Computed values

V2MoSi6 (C222)
functional: r2SCAN meta-GGA
maximum ρλ over the transport axes: 48.7 ×10⁻¹⁶ Ω m²